When VCo2Ni (P4/mmm) is calculated with DFT-r2SCAN, the V local moment is -1.05 Bohr magnetons, the Co local moment is 1.12 Bohr magnetons and the Ni local moment is 0.08 Bohr magnetons.
When LiY2CrO6 (P2_1/c, no. 14) is calculated with r2SCAN+U, the Cr local moment is 0.95 Bohr magnetons.
We ran DFT-r2SCAN on Co2AuZn3 (Cmmm, no. 65) and found that its Co local moment is 1.64 Bohr magnetons.
We ran r2SCAN+U on LiMn2F7 (C2/c, no. 15) and found that its Mn local moment is 3.29 Bohr magnetons.
When NaReBr6 (C2/m, no. 12) is calculated with r2SCAN+rVV10, the Re local moment is 1.40 Bohr magnetons.
When LiTlNpBr5 (C2/c) is calculated with r2SCAN+U, the Np local moment is 3.78 Bohr magnetons.
When Cs3NaMn2Cl9 (P-3m1, no. 164) is calculated with r2SCAN+U+rVV10, the Mn local moment is 4.19 Bohr magnetons.
When YMn3(BO3)4 (R3) is calculated with r2SCAN+U, the Mn local moment is 3.39 Bohr magnetons.